Simulation summary

* monoclinic SiS₂ (silicon disulfide) (space group No. 14): G0W0 with the Bethe-Salpeter equation (from r2SCAN) (remark: estimated for the indirect exciton, with the direct one at 4.60 eV) calculated optical band gap (G0W0-BSE) 4.38 eV
* Al5As3S3 (space group Cm): G0W0 with the Wannier-Mott model (from r2SCAN) (remark: with the binding by the Wannier-Mott model) calculated optical band gap (G0W0-BSE) 2.86 eV, energy of the lowest-lying direct excitonic state at the G₀W₀+BSE level 2.86 eV
* monoclinic C₁₄H₉N₂Cl (space group No. 4): G0W0 with the Bethe-Salpeter equation (from r2SCAN) (remark: estimated for the indirect exciton, with the direct one at 2.83 eV) calculated optical band gap (G0W0-BSE) 2.74 eV
* orthorhombic Mg₂O₅Te (space group No. 63): G0W0 with the Bethe-Salpeter equation (from r2SCAN) calculated optical band gap (G0W0-BSE) 4.65 eV, energy of the lowest-lying direct excitonic state at the G₀W₀+BSE level 4.65 eV, calculated exciton binding energy included in the optical gap 0.77 eV